Computed values

Within r2SCAN meta-GGA, orthorhombic Ru3W (Imm2, #44) is found to have a volume of the unit cell of 113.1 Å³ and a number of atoms in the cell of 8.

C20H13Br2Sb (P-1) was studied in PET-OMat-S+D3(BJ) (machine-learned potential) (remark: doubtful: it relaxed to a cell whose proportions differ from the given one's by over 8%), where its volume of the unit cell equals 843.6 Å³, its number of formula units Z equals 2 and its volume per atom equals 11.72 Å³.

Within MS2, Zr3AlC (Pm-3m) is found to have a volume of the unit cell of 91.52 Å³ and a number of formula units Z of 1.

triclinic PbZrZnO5 (P-1, #2) was studied in SevenNet-0 (machine-learned potential), where its volume of the unit cell equals 214.8 Å³ and its number of atoms in the cell equals 16.

cubic Ni9Co7 (Pm-3m, #221) was studied in r2SCAN meta-GGA, where its volume of the unit cell equals 175.2 Å³ and its number of formula units Z equals 1.

tetragonal Bi4Zr4ZnMg3 (I4mm, #107) was studied in PET-OMat-S (machine-learned potential), where its volume of the unit cell equals 593.1 Å³ and its number of atoms in the cell equals 24.

LiH2N (Fddd) was studied in PBE+D3(BJ), where its volume of the unit cell (64 atoms) equals 472.6 Å³ and its volume per atom equals 7.384 Å³.

Pt3CuSn6 (R-3m) was studied in r2SCAN meta-GGA, where its volume of the unit cell (hexagonal axes) equals 645.5 Å³ and its number of formula units Z equals 3.

Within r2SCAN meta-GGA, MnCo4In (F-43m) is found to have a volume of the unit cell (24 atoms) of 311.5 Å³.

RuCuAl2 (P4mm) was studied in DFT (PBE), where its volume of the unit cell equals 162.6 Å³ and its number of atoms in the cell equals 12.

monoclinic NiCoGeSi (P21/m, #11) was studied in MACE-MPA-0 (machine-learned potential), where its volume of the unit cell (Z = 2) equals 101.2 Å³ and its volume per atom equals 12.65 Å³.

Within r2SCAN+rVV10, BiIrS (P213) is found to have a volume of the unit cell of 233.9 Å³ and a number of atoms in the cell of 12.

rhombohedral PtPdBr6 (R-3, #148) was studied in PET-MAD-S 1.6 (machine-learned potential), where its volume of the unit cell (hexagonal axes) equals 612.5 Å³ and its number of atoms in the cell equals 24.

Within r2SCANh, Li2MgS2 (P-4m2) is found to have a volume of the unit cell of 90.65 Å³ and a number of atoms in the cell of 5.

Within rVV10, triclinic As4S3O (P1, #1) is found to have a volume of the unit cell (8 atoms) of 181.9 Å³ and a volume per atom of 22.74 Å³.

Within r2SCAN meta-GGA, hexagonal Al3N2As (P63mc, #186) is found to have a volume of the unit cell (12 atoms) of 165.9 Å³.